rock-salt thulium monoarsenide by r²SCAN → mean Bader charge (Tm) 1.77 e, mean Bader charge (As) -1.77 e
Ti2NbRu in P4/mmm by r²SCAN → mean Bader charge (Ti) 1.15 e, mean Bader charge (Nb) -0.63 e, mean Bader charge (Ru) -1.68 e
Mg₄Zn₂In₅ in P2/m by r²SCAN → mean Bader charge (Mg) 1.51 e, mean Bader charge (Zn) -1.09 e, mean Bader charge (In) -0.77 e
La₂AuZn in Fm-3m by r²SCAN → mean Bader charge (La) 1.35 e, mean Bader charge (Au) -1.70 e, mean Bader charge (Zn) -1.00 e
SrFeF₅ in P2₁/c by r2SCAN+U → mean Bader charge (Sr) 1.76 e, mean Bader charge (Fe) 2.14 e, mean Bader charge (F) -0.78 e
Zr4AgAuC2 in Amm2 by r²SCAN → mean Bader charge (Zr) 1.66 e, mean Bader charge (Ag) -0.89 e, mean Bader charge (Au) -1.38 e, mean Bader charge (C) -2.19 e
KNO in C2/m by r²SCAN → mean Bader charge (K) 0.86 e, mean Bader charge (N) -0.03 e, mean Bader charge (O) -0.83 e
Na3Mn4Te6 in C2/m by r2SCAN+rVV10 → mean Bader charge (Na) 0.85 e, mean Bader charge (Mn) 0.91 e, mean Bader charge (Te) -1.03 e
AuSn3 in I4/mmm by r²SCAN → mean Bader charge (Au) -0.88 e, mean Bader charge (Sn) 0.29 e
Ti₆InGa in P-6m2 by r²SCAN → mean Bader charge (Ti) 0.54 e, mean Bader charge (In) -1.68 e, mean Bader charge (Ga) -1.55 e
BaUTiO6 in P21/c by r²SCAN → mean Bader charge (Ba) 1.69 e, mean Bader charge (U) 3.02 e, mean Bader charge (Ti) 2.22 e, mean Bader charge (O) -1.16 e
Tl₆Se₂S in C2/m by r2SCAN+rVV10 → mean Bader charge (Tl) 0.45 e, mean Bader charge (Se) -0.87 e, mean Bader charge (S) -0.97 e
BaCrSe₂F in P2₁/m by r²SCAN → mean Bader charge (Ba) 1.56 e, mean Bader charge (Cr) 1.41 e, mean Bader charge (Se) -1.07 e, mean Bader charge (F) -0.82 e
ThP2S6 in P42/m by r2SCAN+rVV10 → mean Bader charge (Th) 2.39 e, mean Bader charge (P) 1.35 e, mean Bader charge (S) -0.85 e
La₆MgZn₂ in Immm by r²SCAN → mean Bader charge (La) 0.56 e, mean Bader charge (Mg) -0.83 e, mean Bader charge (Zn) -1.27 e
ScPuF6 in Fm-3m by r2SCAN+U → mean Bader charge (Sc) 2.28 e, mean Bader charge (Pu) 2.39 e, mean Bader charge (F) -0.78 e
Ra2ScO3F in I4mm by r²SCAN → mean Bader charge (Ra) 1.60 e, mean Bader charge (Sc) 2.03 e, mean Bader charge (O) -1.45 e, mean Bader charge (F) -0.89 e
Ce2Al3Ge4 in Cmce by r²SCAN → mean Bader charge (Ce) 1.38 e, mean Bader charge (Al) 1.39 e, mean Bader charge (Ge) -1.73 e
Ta₂Cr₃Ge in P6₃/mmc by r²SCAN → mean Bader charge (Ta) 0.74 e, mean Bader charge (Cr) -0.13 e, mean Bader charge (Ge) -1.10 e
diyttrium trisulfate in R-3c by r²SCAN → mean Bader charge (Y) 2.41 e, mean Bader charge (S) 4.17 e, mean Bader charge (O) -1.44 e
Y₆AuIn₅ in Cmmm by r²SCAN → mean Bader charge (Y) 1.49 e, mean Bader charge (Au) -1.83 e, mean Bader charge (In) -1.42 e
Ba2AlCrTe5 in Cmc21 by r2SCAN+rVV10 → mean Bader charge (Ba) 1.39 e, mean Bader charge (Al) 1.99 e, mean Bader charge (Cr) 1.07 e, mean Bader charge (Te) -1.17 e
Sr2Cu3O4Cl2 in I4/mmm by r2SCAN+U → mean Bader charge (Sr) 1.63 e, mean Bader charge (Cu) 1.13 e, mean Bader charge (O) -1.25 e, mean Bader charge (Cl) -0.83 e
LaAu₂(SO₄)₄ in C2/m by r²SCAN → mean Bader charge (La) 2.43 e, mean Bader charge (Au) 1.18 e, mean Bader charge (S) 4.07 e, mean Bader charge (O) -1.32 e
K₂RuBr₆ in C2/m by r2SCAN+rVV10 → mean Bader charge (K) 0.87 e, mean Bader charge (Ru) 1.10 e, mean Bader charge (Br) -0.47 e
MnRh₂IrS₈ in P2/m by r²SCAN → mean Bader charge (Mn) 1.00 e, mean Bader charge (Rh) 0.55 e, mean Bader charge (Ir) 0.61 e, mean Bader charge (S) -0.34 e
CrMnAlC in P-3m1 by r²SCAN → mean Bader charge (Cr) 0.39 e, mean Bader charge (Mn) 0.51 e, mean Bader charge (Al) 0.52 e, mean Bader charge (C) -1.42 e
MgTi2O4 in Imma by r2SCAN+U → mean Bader charge (Mg) 1.76 e, mean Bader charge (Ti) 2.02 e, mean Bader charge (O) -1.45 e
Cs₃Nb₂Br₉ in P6₃/mmc by r2SCAN+rVV10 → mean Bader charge (Cs) 0.85 e, mean Bader charge (Nb) 1.61 e, mean Bader charge (Br) -0.64 e
Zr₄MnCu₃ in P4/mmm by r²SCAN → mean Bader charge (Zr) 1.18 e, mean Bader charge (Mn) -0.91 e, mean Bader charge (Cu) -1.27 e
Ca3Mg4 in P63/m by r²SCAN → mean Bader charge (Ca) 1.16 e, mean Bader charge (Mg) -0.87 e
CuSn₂ in Pnma by r²SCAN → mean Bader charge (Cu) -0.29 e, mean Bader charge (Sn) 0.14 e